According to HSE06, HfTiMoPt [I4/mmm, no. 139] has a unit cell volume of 269.3 Å³ and a number of atoms in the cell of 16.